{"compound": "ScNb2O6", "space_group": "P21/c", "method": "PBEsol+U", "electronic permittivity": 6.87, "lowest optical vibration at Γ [cm⁻¹]": 102, "highest vibration at Γ, with the longitudinal shift [cm⁻¹]": 768}
{"compound": "Y3AlN4", "space_group": "R3m", "method": "r2SCAN", "lowest optical phonon at the zone centre (negative if imaginary) [cm⁻¹]": 50.08, "mean electronic relative permittivity": 6.000, "long-wavelength refractive index (mean over directions)": 2.450, "birefringence (extraordinary less ordinary index)": -0.134}
{"compound": "C3H10Br3HgN", "space_group": "P21/c", "method": "r²SCAN+rVV10", "bulk over shear modulus": 2.49, "longitudinal sound speed [km/s]": 2.27, "transverse sound speed [km/s]": 1.16, "mean sound speed [km/s]": 1.30, "Debye temperature [K]": 162, "minimum lattice thermal conductivity [W/(m K)]": 0.45}
{"compound": "Mg9Si5", "space_group": "R32", "method": "r2SCAN", "electron effective mass [m_e]": 0.37}
{"compound": "InVBr2F", "space_group": "P4/mmm", "method": "r²SCAN+U", "electrons per atom (filled shells, Br 4p)": 5.4, "band centre from the valence band top (filled shells, Br 4p) [eV]": -3.49, "electrons per atom (filled shells, F 2p)": 5.7, "band centre from the valence band top (filled shells, F 2p) [eV]": -5.01}
{"compound": "Zr2TiPtSi4", "space_group": "Pm", "system": "on the lattice of Zr2TiNiSi4", "method": "LDA", "remark": "doubtful: the average over energy may be far from the value at the Fermi level itself, and can even change the other way", "density of states within about 0.2 eV of the Fermi level [states/eV per atom]": 0.426}
{"compound": "ZrSe2", "system": "sheet", "method": "r2SCAN", "mean in-plane Young's modulus of the sheet [N/m]": 68.07}
{"compound": "polar orthorhombic ZrO2", "system": "point defect Cl_{i}", "method": "r²SCAN with HSE06 band edges", "remark": "further charges may be stable", "transition level above valence band (+1/-1) [eV]": 1.66, "transition level below conduction band (+1/-1) [eV]": 3.84}
{"compound": "CaGeIn4S8", "space_group": "R3m", "method": "PBEsol", "remark": "without LO-TO splitting", "highest zone-center phonon [cm-1]": 347}
{"compound": "MgBeAl4Si2N8", "space_group": "Pm", "method": "r2SCAN", "magnetic moment [μB/atom]": 0.0}
{"compound": "NaFeSnO4", "space_group": "P21/c", "method": "r²SCAN+U", "bulk modulus [GPa]": 139}
{"compound": "Sr2CdSnCl8", "space_group": "P2/m", "method": "r²SCAN+rVV10", "field gradient Vzz (Sn) [×10²¹ V/m²]": 4.18, "field gradient's asymmetry (Sn)": 0.04}
{"compound": "CoCuAl", "space_group": "P3m1", "system": "point defect Co_{Al}×, relative to the pure elements, supercell of 27 atoms", "method": "r2SCAN", "formation energy [eV]": -0.1}
{"compound": "Mo4Zn5", "space_group": "I4/mmm", "method": "r2SCAN", "volume [Å³/atom]": 15}
{"compound": "Cs5Pb2S4", "space_group": "C2/m", "method": "r²SCAN+rVV10", "states at the Fermi level [per eV per atom]": 0.065}
{"compound": "SnGeS2", "space_group": "Pmc21", "system": "n-type conduction", "method": "r²SCAN with spin–orbit coupling", "remark": "The undoped crystal's own electrons and holes change the coefficient by 10 μV/K or more up to 10¹⁸ per cm³ at 900 K, and the second set's often at heavier doping and lower temperature too. Those values hang on the gap, and on giving electrons and holes the same relaxation time. r2SCAN usually makes a gap too narrow. HSE06 gives these bands a gap of 1.28 eV", "highest power factor over relaxation time (with a coefficient of at least 100 microvolt per K, 300 K) [×10¹⁰ W/(m K² s)]": 8.2, "highest power factor over relaxation time (with a coefficient of at least 100 microvolt per K, 600 K) [×10¹⁰ W/(m K² s)]": 30}
{"compound": "LaZr5", "space_group": "P-6m2", "method": "r2SCAN", "permittivity at 633 nm (ε1)": -9.8, "permittivity at 633 nm (ε2)": 27}
{"compound": "Cu2CdSiTe2Se2", "space_group": "Fmm2", "system": "n-type conduction", "method": "r²SCAN with spin–orbit coupling", "remark": "The undoped crystal's own electrons and holes change the coefficient by 10 μV/K or more up to 10¹⁹ per cm³ at 900 K, and the second set's often at heavier doping and lower temperature too. Those values hang on the gap, and on giving electrons and holes the same relaxation time. r2SCAN usually makes a gap too narrow. HSE06 gives these bands a gap of 1.08 eV", "Seebeck coefficient at 600 K (doping 1e+18 per cm³) [μV/K]": -411, "Seebeck coefficient at 600 K (doping 1e+19 per cm³) [μV/K]": -233, "Seebeck coefficient at 600 K (doping 1e+20 per cm³) [μV/K]": -93}
{"compound": "CaAs2O6", "space_group": "P-31m", "method": "r2SCAN", "density [g/cm³]": 4.58, "energy above competing phases [meV/atom]": -79, "cohesive energy [eV/atom]": 4.67}
{"compound": "Sr2Pt4Sn3Sb", "space_group": "P-4m2", "method": "r2SCAN", "quadrupole coupling size (Sb) [MHz]": 200, "highest NQR line (Sb) [MHz]": 60.1}
{"compound": "C3H4N6O2", "space_group": "P21/c", "method": "r²SCAN+rVV10", "energy above hull [meV/atom]": 554, "cohesive energy [eV/atom]": 4.38, "density [g/cm³]": 1.81}
{"compound": "FeNi6", "space_group": "I4/mmm", "method": "PBEsol", "density of states within about 0.2 eV of the Fermi level [states/eV per atom]": 1.328, "spin polarisation near the Fermi level [%]": -72.49, "shear modulus (Hill average) [GPa]": 106.5, "Young's modulus (Hill average) [GPa]": 275.5, "elastic constant C11 [GPa]": 396.3, "elastic constant C12 [GPa]": 85.40}
{"compound": "CrB-type ZrAl", "space_group": "Cmcm", "system": "(111) surface", "method": "r²SCAN+rVV10", "surface energy [J/m2]": 1.9}
{"compound": "Cs2Al2O(AsO4)2", "space_group": "P-1", "system": "300 K", "method": "r2SCAN", "cubic forces at classical thermal displacements percent of harmonic": 16}
{"compound": "InGaZnO4", "space_group": "P2/m", "system": "nearest-neighbor F_{i}–Hf_{In} pair, ordered alloy", "method": "HSE06", "remark": "Hf_In–F_i(+2) can rearrange into a lower defect; Hf_In–F_i can rearrange into a lower defect; F_i(+1) can rearrange into a lower defect; F_i can rearrange into a lower defect", "binding energy (positive if they attract) (Hf_In(+1) + F_i(+1) → Hf_In–F_i(+2)) [eV]": 0.01}
{"compound": "NbVCu2Ge4", "space_group": "P4mm", "method": "r2SCAN", "magnetic moment [μB/atom]": 0.0}
{"compound": "Cu2NiSnSe4", "space_group": "C2", "method": "r2SCAN", "sizes of spin moments (with spin-orbit coupling, Ni) [μB]": 1.18}
{"compound": "Cs2NaMnF6", "space_group": "C2/m", "system": "at 300 K", "method": "r²SCAN+U", "lattice thermal conductivity (a) [W/(m K)]": 1.1, "lattice thermal conductivity (b) [W/(m K)]": 1.1, "lattice thermal conductivity (c) [W/(m K)]": 0.96}
{"compound": "Ag3Cu3P2S8", "space_group": "P1", "system": "Ho on Ag's site, site 1a at 0.48 0.3 0.49", "method": "r²SCAN with HSE06 band edges", "unpaired electrons outside 4f shells (charge +2)": 0.00, "unpaired electrons outside 4f shells (charge +1)": 1, "unpaired electrons outside 4f shells (charge 0)": 0.00, "unpaired electrons outside 4f shells (charge -2)": 0.00}
{"compound": "V2AlC (0001) [P63/mmc] on top of ZnGa2O4 (111) [Fd-3m]", "method": "r²SCAN+rVV10", "shortest distance across [Å]": 2.05, "interface dipole [eV]": 2.91}
{"compound": "ScRu3Ga2", "space_group": "P-3m1", "method": "r2SCAN", "elastic constant (C11) [GPa]": 319, "elastic constant (C12) [GPa]": 145, "elastic constant (C13) [GPa]": 124, "elastic constant (C33) [GPa]": 357, "elastic constant (C44) [GPa]": 75.3, "elastic constant (C14) [GPa]": -3.1}
{"compound": "beta-Si3N4", "space_group": "P63/m", "system": "Mg on Si's site", "method": "HSE06", "transition level above valence band (0/-1) [eV]": 0.54, "transition level below conduction band (0/-1) [eV]": 5.24, "transition level above valence band (-1/-2) [eV]": 1.41, "transition level below conduction band (-1/-2) [eV]": 4.37}